First-principles data

Task: estimate the r2SCAN+rVV10 result for tetragonal Hf2Ir2BiAs (P-4m2).
Answer: cell volume V 121.6 Å³ and number of atoms in the cell 6

Q: What does LDA give for LaRh3B (Pm-3m)?
A: The unit cell volume (Z = 1) is 73.65 Å³.

Q: What does r2SCAN+rVV10 give for rhombohedral SrZr(BO3)2 (R-3)?
A: The cell volume V (hexagonal axes, Z = 3) is 363.3 Å³ and the volume per atom is 12.11 Å³.

Task: estimate the HISS result for tetragonal Ni2AuZn3 (P4/mmm).
Answer: unit cell volume (6 atoms) 78.47 Å³

Q: What does PBEsol give for orthorhombic AuAg3 (Pmm2)?
A: The cell volume V is 66.90 Å³ and the number of formula units Z is 1.

Q: What does PET-OMat-S (machine-learned potential) give for trigonal PtCuAl (P3m1)?
A: The volume of the conventional unit cell is 43.01 Å³ and the number of atoms in the cell is 3.

Task: estimate the PBE result for HgCdSe2 (I-42d).
Answer: cell volume V 483.2 Å³ and number of formula units Z 4

Q: What does vdW-DF3-opt2 give for orthorhombic Pd3Se2 (Cmcm)?
A: The volume of the unit cell is 344.6 Å³, the number of atoms in the cell is 20 and the volume per atom is 17.23 Å³.

Task: estimate the r²SCAN result for orthorhombic CsCuHfTe3 (Cmcm).
Answer: cell volume (24 atoms) 783.1 Å³

Q: What does PET-OMAD-S (machine-learned potential) give for cubic NaLi3Cl4 (Pm-3m)?
A: The unit-cell volume is 143.6 Å³ and the number of formula units Z is 1.

Q: What does r2SCANh give for BaSrAg2P2 (P-3m1)?
A: The volume of the conventional unit cell is 147.8 Å³, the number of formula units Z is 1 and the volume per atom is 24.64 Å³.

Q: What does PBEsol give for rhombohedral TiZrC2 (R-3m)?
A: The unit cell volume (hexagonal axes, 12 atoms) is 135.9 Å³ and the volume per atom is 11.32 Å³.

Q: What does PBE+SOC give for tetragonal Cd2SeTe (P-4m2)?
A: The volume of the unit cell is 130.0 Å³ and the number of formula units Z is 1.

Q: What does SevenNet-0 (machine-learned potential) give for orthorhombic Fe5B2 (Cmmm)?
A: The conventional cell volume is 137.1 Å³ and the number of formula units Z is 2.

Task: estimate the PBEsol result for tetragonal Cu12InSn2 (I4/m).
Answer: unit cell volume (30 atoms) 398.4 Å³ and volume per atom 13.28 Å³

Task: estimate the SevenNet-0 (machine-learned potential) result for tetragonal La2Pd4Sn3Si (P-4m2).
Answer: volume of the unit cell 221.2 Å³ and number of atoms in the cell 10

Task: estimate the r²SCAN result for L12 titanium trialuminide.
Answer: unit cell volume 61.92 Å³, number of atoms in the cell 4 and volume per atom 15.48 Å³

Q: What does r2SCAN+SOC give for Ba3MgAg2 (P4/mmm)?
A: The conventional cell volume is 218.7 Å³ and the number of formula units Z is 1.

Task: estimate the r2SCAN+rVV10 result for monoclinic NaCSO3Cl3·H2O (P2_1/c).
Answer: unit cell volume (48 atoms) 717.6 Å³

Task: estimate the r2SCAN+rVV10 result for orthorhombic Ni2Se3 (Pbcn).
Answer: unit cell volume 333.2 Å³ and number of formula units Z 4

Task: estimate the r2SCAN-L result for tetragonal Ir2ZnAl (P4/mmm).
Answer: cell volume 54.74 Å³, number of atoms in the cell 4 and volume per atom 13.68 Å³

Task: estimate the revPBE result for Co3PdGeSi3 (Pm).
Answer: volume of the unit cell 105.4 Å³, number of formula units Z 1 and volume per atom 13.18 Å³

Task: estimate the PBE+U result for triclinic Cs4SrCo3F12 (P1).
Answer: cell volume V (20 atoms) 375.8 Å³

Q: What does PBEsol give for tetragonal SrPbSe2 (P4/mmm)?
A: The volume of the conventional unit cell (Z = 1) is 116.5 Å³ and the volume per atom is 29.13 Å³.

Task: estimate the PBEsol result for triclinic Al3AuO6 (P-1).
Answer: volume of the conventional unit cell 100.8 Å³ and number of formula units Z 1

Task: estimate the rVV10 result for NaNO2 (Imm2).
Answer: unit-cell volume (8 atoms) 104.2 Å³

Task: estimate the SevenNet-l3i5 (machine-learned potential) result for UO3 (P212121).
Answer: unit-cell volume 221.6 Å³ and number of atoms in the cell 16

Task: estimate the r2SCAN+rVV10 result for monoclinic C7H13IO5 (C2).
Answer: unit-cell volume 978.6 Å³ and number of atoms in the cell 104

Task: estimate the PBEsol result for tetragonal Nb4CrFe3 (P4/mmm).
Answer: unit-cell volume (8 atoms) 112.0 Å³

Q: What does HSE06 give for trigonal BaHfN2O8 (P-3)?
A: The cell volume V is 148.9 Å³, the number of formula units Z is 1 and the volume per atom is 12.41 Å³.

Task: estimate the HSE12 result for hexagonal Ti4InC2Se (P-6m2).
Answer: cell volume V 111.4 Å³ and number of formula units Z 1

Task: estimate the PBEsol result for orthorhombic In3PAs2 (C222).
Answer: cell volume V 654.8 Å³ and number of atoms in the cell 24